DFT results

Within r2SCAN+rVV10, rhombohedral SbSiTe3 [R-3] is found to have a dNN(Si–Si) of 2.30 Å, a minimum Si–Te interatomic distance of 2.52 Å and a minimum Sb–Te interatomic distance of 3.10 Å.
Within r2SCAN, monoclinic Pd6PtCu5 [P2/m] is found to have a mean net atomic charge of Pd from Bader analysis of -0.17 e, a mean net atomic charge of Pt from Bader analysis of -0.34 e and a mean net atomic charge of Cu from Bader analysis of 0.28 e.
trigonal RbK2CmV2O8 [P-3m1] was studied in r2SCAN shifted to the HSE06 gap, where its direct absorption onset at α = 1 μm⁻¹ equals 4.77 eV, its calculated onset–gap separation (E_onset − E_gap) equals 0.21 eV, its direct absorption onset at α = 10 μm⁻¹ equals 4.92 eV, its direct contribution to the absorption coefficient at 589 nm equals 0.00 per μm and its maximum theoretical PV efficiency for a 0.5-micrometer-thick absorber (direct absorption only) equals 0.0 %.
A neutral C vacancy defect (Vac_C) in orthorhombic Al4CO4 [Cmc2_1] (carbon-rich environment) was studied in r2SCAN, where its change in net magnetic moment equals 0.0 μ_B.
monoclinic K2CaZnSTe2 [Cm] was studied in PET-OMat-S (machine-learned potential), where its incompressibility equals 18 GPa.
Li as an interstitial at the interface of GaP on Si(001) (1.69×10¹⁴ per cm²) was studied in r2SCAN, where its E_seg (from bulk Si) equals 0.02 eV, its E_seg (relative to bulk GaP) equals -0.36 eV and its solute partitioning energy from silicon into GaP equals 0.37 eV.
Within r2SCAN, tetragonal Ti3VFe2 [P4/mmm] is found to have a G-modulus of 87.8 GPa, a Young's modulus E of 223 GPa, a transverse contraction ratio of 0.27, a mass density of 6.18 g/cm3, a bulk modulus of elasticity of 162 GPa and an A^U of 0.14.
Within r2SCAN+rVV10, Y7RuI12 [R-3] is found to have a Bader volume averaged over Y sites of 17.2 Å3, a Bader volume averaged over Ru sites of 39.4 Å3 and a Bader volume averaged over I sites of 48.0 Å3.
Within r2SCAN, tetragonal Ti2CoNiIr2Al2 [P-4m2] is found to have a logarithmic derivative of the magnetic moment with respect to volume of 1.02 and a bulk modulus of elasticity of 209 GPa.
Within r2SCAN, rhombohedral Sr2MgSbO6 [R-3] is found to have a width of the energy range where the principal components of Re ε differ in sign of 0.00 eV and an average interband dielectric loss factor ε″ over the 800–2500 nm band of 3.0.
orthorhombic Sn2S2TeSe [Pmc2_1] was studied in HSE06+D3(BJ) (remark: doubtful: it includes the strain energy of another functional's geometry), where its ΔE_mix vs. Pmc21 SnSSe and Pmc21 SnSTe equals 13.73 meV atom⁻¹.
Within ensemble Monte Carlo (on r2SCAN's valleys corrected by HSE06), CsCuMgS2 [Cmme] (remark: with imaginary phonons left out) is found to have an electron ⟨v⟩ over the first 50 nm travelled at F = 100 kV/cm of 0.497 10⁷ cm/s and an electron drift velocity at 100 kV/cm of 0.52 10⁷ cm/s.
orthorhombic CaLaIrZn [Amm2] was studied in r2SCAN, where its G-modulus equals 25.8 GPa, its Young's modulus E equals 67.7 GPa, its transverse contraction ratio equals 0.31, its mass density equals 7.37 g/cm3, its bulk modulus of elasticity equals 59.2 GPa and its A^U equals 0.12.
amorphous Si0.55Sr0.24Na0.21O1.445 was studied in r2SCAN+rVV10 (remark: a learned potential made the glass), where its Cahill minimum lattice thermal conductivity at 300 K equals 0.89 W/m-K, its Cahill-Pohl minimum thermal conductivity at high temperature equals 0.99 W/m-K, its P-wave velocity VP equals 4.99 km/s and its transverse elastic wave velocity equals 2.78 km/s.
monoclinic CsCoCrCl6 [C2] was studied in r2SCAN+U+rVV10, where its magnetization M equals 0.00 μB per atom.
Within r2SCAN+rVV10 shifted to the HSE06 gap, orthorhombic BaYAgSe3 [Cmcm] is found to have a n∞ of 2.56, an ε_inf of 6.55, a n(589 nm) of 2.76, an optical birefringence (λ → ∞) of 0.052, a birefringence Δn at 589 nm of 0.078 and a direct absorption onset at α = 1 μm⁻¹ of 2.50 eV.